First-principles data

Q: What does r²SCAN+rVV10 give for amorphous silicon hafnium aluminum oxide (Hf/(Si+Hf+Al) = 0.36, Al/(Si+Hf+Al) = 0.25) (remark: a learned potential made the glass)?
A: The volumetric mass density is 4.98 g/cm³.

Task: estimate the HSE06 result for Mg4SnTeSe4 in Cm.
Answer: crystal density 3.736 g/cm³, mean NN distance 2.610 Å, cell length a 21.89 Å, b 4.328 Å, c-axis lattice parameter 6.301 Å and ∠(a, c) of the conventional cell 100.9 degrees

Task: estimate the r²SCAN+rVV10 result for Sc3MgPtP5 in R3m.
Answer: crystal density 4.68 g/cm³, cohesion energy 5.01 eV atom⁻¹ and electronic density of states at the Fermi level N(EF) 0.129 per eV per atom

Q: What does r²SCAN+rVV10 give for K2Zn3Se4 in Ibam?
A: The crystal density is 4.34 g/cm³, the formation energy ΔEcp relative to the most competing phases is -5 meV/atom and the cohesion energy is 3.01 eV atom⁻¹.

Task: estimate the r²SCAN result for TiH in Fm-3m.
Answer: crystal density 4.46 g/cm³, formation energy ΔEcp relative to the most competing phases 57 meV/atom, cohesion energy 3.87 eV atom⁻¹ and electronic density of states at the Fermi level N(EF) 0.78 per eV per atom

Task: estimate the r²SCAN+rVV10 result for amorphous As0.35Ge0.34S0.31 (remark: a learned potential made the glass).
Answer: mass per unit volume 4.112 g/cm³, Young modulus 38.547 GPa, mean coordination number ⟨r⟩ 3.040, mean nearest-neighbour bond distance 2.395 Å and energy of formation ΔEf -0.068 eV atom⁻¹

Task: estimate the r²SCAN result for Ta3Te in P4/nmm.
Answer: crystal density 13.14 g/cm³, formation energy ΔEcp relative to the most competing phases 17 meV/atom, cohesion energy 6.73 eV atom⁻¹ and electronic density of states at the Fermi level N(EF) 0.64 per eV per atom

Task: estimate the r²SCAN result for LaZn3As3 in C2/m.
Answer: crystal density 5.95 g/cm³, formation energy ΔEcp relative to the most competing phases 38 meV/atom, cohesion energy 3.11 eV atom⁻¹ and electronic density of states at the Fermi level N(EF) 0.17 per eV per atom

Q: What does r²SCAN give for double perovskite Cs2NaScCl6?
A: The crystal density is 3.12 g/cm³ and the cohesion energy is 3.83 eV atom⁻¹.

Q: What does r²SCAN give for Hf2N in R-3m?
A: The crystal density is 13.25 g/cm³, the mean NN distance is 2.237 Å, the cell length a is 3.219 Å, the c-axis lattice parameter is 15.54 Å and the minimum pair distance r_min around Hf sites is 2.237 Å.

Task: estimate the r²SCAN result for TaVGe in Imma.
Answer: crystal density 11.24 g/cm³, mean NN distance 2.631 Å, cell length a 4.942 Å, b 5.167 Å, c-axis lattice parameter 7.044 Å and average of the 6 shortest interatomic distances from the Ge site 2.534 Å

Task: estimate the r²SCAN result for NaLaLi2Cl6 in R3.
Answer: crystal density 2.692 g/cm³, mean NN distance 2.557 Å, cell length a 6.774 Å, c-axis lattice parameter 18.09 Å and mean bond length at the Li site for 6-fold coordination 2.614 Å

Q: What does r²SCAN give for Sc2InS in R-3m?
A: The crystal density is 4.707 g/cm³, the mean NN distance is 2.680 Å, the cell length a is 3.573 Å, the c-axis lattice parameter is 22.66 Å and the average of the 6 shortest interatomic distances from the In site is 3.077 Å.

Task: estimate the r²SCAN result for DyPtAu in P-62m.
Answer: crystal density 15.15 g/cm³, formation energy ΔEcp relative to the most competing phases 33 meV/atom and electronic density of states at the Fermi level N(EF) 0.41 per eV per atom

Q: What does r²SCAN give for Mn4Ni3As4 in P-43m?
A: The crystal density is 6.84 g/cm³, the formation energy ΔEcp relative to the most competing phases is -11 meV/atom, the cohesion energy is 3.92 eV atom⁻¹ and the electronic density of states at the Fermi level N(EF) is 0.32 per eV per atom.

Q: What does r²SCAN give for Hf2MoTl in P4/mmm?
A: The crystal density is 13.51 g/cm³, the formation energy ΔEcp relative to the most competing phases is -44 meV/atom, the cohesion energy is 5.23 eV atom⁻¹ and the electronic density of states at the Fermi level N(EF) is 0.53 per eV per atom.